Calculated properties

Within HSE06, trigonal Zn2SrBa2 [P-3m1, #164] is found to have a volume of the unit cell (5 atoms) of 200.7 Å³.